Compound  Symmetry  Theory  Volume of the unit cell (hexagonal axes) [Å³]  Number of formula units Z
rhombohedral SrHgO2  R-3m  HSE06  247.0  3